First-principles data

| Compound | Symmetry | Theory | Total spin moment [μB per formula unit] |
|---|---|---|---|
| Ce2Tc2Si2C | C2/m | r2SCAN | 0.00 |
| zinc silicon diarsenide | Pna2_1 | r2SCAN | 0.00 |
| LiScAuAl | F-43m | r2SCAN | 0.00 |
| CuZn2Ta2O8 | C2/c | r2SCAN+U | 1.00 |
| beta-iron monoboride | Pnma | PBE | 1.17 |
| AgNbMoO6 | P-1 | r2SCAN | 0.00 |
| LaY2W2N7 | Cmc2_1 | r2SCAN | 0.00 |
| plumbic oxide | Pnma | r2SCAN | 0.00 |